DFT results

Compound & Symmetry & Method & Remark & Result \\
\hline
LaMgNi2Ga2 & No. 164 & PET-OMat-S (machine-learned potential) & - & unit cell volume (Z = 1) 109.7 Å³ \\
InGa5As3Sb3 & No. 156 & r2SCAN & - & unit cell volume (Z = 1) 321.3 Å³ \\
Ta13Mo3 & No. 38 & r2SCAN & - & unit cell volume (Z = 2) 561.3 Å³ \\
BaMgAg2Si & No. 119 & AM05 & - & cell volume V 231.0 Å³; number of formula units Z 2 \\
Cr4Rh4Pt5 & No. 87 & r2SCAN & - & unit cell volume 369.5 Å³; number of formula units Z 2; volume per atom 14.21 Å³ \\
CsRbPd2O4 & No. 38 & r2SCAN & - & volume of the conventional unit cell (16 atoms) 364.6 Å³ \\
Fe7Cr6 & R-3m & PBEsol & doubtful & unit-cell volume (hexagonal axes, Z = 3) 419.0 Å³; volume per atom 10.74 Å³ \\
Cs4SiTe4 & No. 218 & r²SCAN+rVV10 & - & volume of the conventional unit cell (Z = 8) 3420 Å³ \\